Hf₄AuGaC₂ (space group P6̄m2, no. 187) was studied in DFT (r2SCAN), where its E_hull equals 51 meV per atom, its cohesive energy equals 6.68 eV/atom, its total DOS at the Fermi energy equals 0.57 per eV per atom, its unenhanced Sommerfeld coefficient γ equals 10.80 mJ/(mol K²), its density equals 12.81 g/cm³ and its formation energy per atom including spin-orbit coupling equals -0.819 eV/atom.

Zr2FeAg (space group P4/mmm) was studied in DFT (r2SCAN), where its E_hull equals 95 meV per atom, its cohesive energy equals 4.78 eV/atom, its total DOS at the Fermi energy equals 0.84 per eV per atom, its unenhanced Sommerfeld coefficient γ equals 7.96 mJ/(mol K²) and its density equals 7.79 g/cm³.

Within DFT (r2SCAN), Zr₅AgGe₃ (space group P6₃/mcm, no. 193) is found to have an E_hull of 100 meV per atom, a cohesive energy of 5.45 eV/atom, a total DOS at the Fermi energy of 0.38 per eV per atom, an unenhanced Sommerfeld coefficient γ of 8.19 mJ/(mol K²) and a density of 7.49 g/cm³.

Within DFT (r2SCAN), Pr₂Ga (space group Pnma, no. 62) is found to have an E_hull of 18 meV per atom, a total DOS at the Fermi energy of 0.88 per eV per atom, an unenhanced Sommerfeld coefficient γ of 6.24 mJ/(mol K²) and a density of 6.72 g/cm³.

Y₃CTe₂ (space group Immm, no. 71) was studied in r2SCAN+rVV10, where its E_hull equals 70 meV per atom, its cohesive energy equals 5.50 eV/atom, its total DOS at the Fermi energy equals 0.36 per eV per atom, its unenhanced Sommerfeld coefficient γ equals 5.16 mJ/(mol K²), its density equals 6.00 g/cm³ and its formation energy per atom including spin-orbit coupling equals -1.201 eV/atom.

Within DFT (r2SCAN), NbFe2B4 (space group Immm) is found to have an E_hull of 33 meV per atom, a cohesive energy of 6.24 eV/atom, a total DOS at the Fermi energy of 0.32 per eV per atom, an unenhanced Sommerfeld coefficient γ of 5.32 mJ/(mol K²) and a density of 6.77 g/cm³.

Within DFT (r2SCAN), Y2Pt9Sn (space group P4/mmm) is found to have an E_hull of 0.0 meV per atom, a cohesive energy of 6.05 eV/atom, a total DOS at the Fermi energy of 0.56 per eV per atom, an unenhanced Sommerfeld coefficient γ of 15.7 mJ/(mol K²), a density of 16.81 g/cm³ and a formation energy per atom including spin-orbit coupling of -0.791 eV/atom.

Within DFT (r2SCAN), orthorhombic HoPdAl is found to have an E_hull of 0.0 meV per atom, a total DOS at the Fermi energy of 0.41 per eV per atom, an unenhanced Sommerfeld coefficient γ of 2.91 mJ/(mol K²) and a density of 8.50 g/cm³.

BaRhBi (space group C2/m, no. 12) was studied in r2SCAN+rVV10, where its E_hull equals 52 meV per atom, its cohesive energy equals 4.22 eV/atom, its total DOS at the Fermi energy equals 0.38 per eV per atom, its unenhanced Sommerfeld coefficient γ equals 2.73 mJ/(mol K²), its density equals 8.43 g/cm³ and its formation energy per atom including spin-orbit coupling equals -0.675 eV/atom.

Hf3TiPd12 (space group P4/mmm) was studied in DFT (r2SCAN), where its E_hull equals 12 meV per atom, its cohesive energy equals 5.37 eV/atom, its total DOS at the Fermi energy equals 0.15 per eV per atom, its unenhanced Sommerfeld coefficient γ equals 5.6 mJ/(mol K²), its density equals 12.43 g/cm³ and its formation energy per atom including spin-orbit coupling equals -0.813 eV/atom.

Ti2CuZn8 (space group C2/m) was studied in DFT (r2SCAN), where its E_hull equals 82 meV per atom, its cohesive energy equals 2.39 eV/atom, its total DOS at the Fermi energy equals 0.33 per eV per atom, its unenhanced Sommerfeld coefficient γ equals 8.7 mJ/(mol K²) and its density equals 7.21 g/cm³.

Y₅SnSe₄ (space group I4/m, no. 87) was studied in r2SCAN+rVV10, where its E_hull equals 2 meV per atom, its cohesive energy equals 5.44 eV/atom, its total DOS at the Fermi energy equals 0.39 per eV per atom, its unenhanced Sommerfeld coefficient γ equals 9.1 mJ/(mol K²), its density equals 5.85 g/cm³ and its formation energy per atom including spin-orbit coupling equals -1.845 eV/atom.

Within DFT (r2SCAN), Na2Ta3S8 (space group C2/m) is found to have an E_hull of 29 meV per atom, a cohesive energy of 5.02 eV/atom, a total DOS at the Fermi energy of 0.18 per eV per atom, an unenhanced Sommerfeld coefficient γ of 5.6 mJ/(mol K²), a density of 4.78 g/cm³ and a formation energy per atom including spin-orbit coupling of -1.196 eV/atom.

Within DFT (r2SCAN), Ni₆In₂N (space group Fm3̄m, no. 225) is found to have an E_hull of 16 meV per atom, a cohesive energy of 4.28 eV/atom, a total DOS at the Fermi energy of 0.47 per eV per atom, an unenhanced Sommerfeld coefficient γ of 9.99 mJ/(mol K²) and a density of 9.27 g/cm³.

La₅In₂Sn (space group I4/mcm, no. 140) was studied in DFT (r2SCAN), where its E_hull equals 7 meV per atom, its cohesive energy equals 4.10 eV/atom, its total DOS at the Fermi energy equals 0.77 per eV per atom, its unenhanced Sommerfeld coefficient γ equals 14.56 mJ/(mol K²), its density equals 6.53 g/cm³ and its formation energy per atom including spin-orbit coupling equals -0.642 eV/atom.

Within DFT (r2SCAN), SmFe₄Al₈ (space group I4/mmm, no. 139) is found to have an E_hull of 0.0 meV per atom, a total DOS at the Fermi energy of 0.51 per eV per atom, an unenhanced Sommerfeld coefficient γ of 15.7 mJ/(mol K²), a density of 5.09 g/cm³ and a net non-4f magnetic moment of 7.22 μB per formula unit.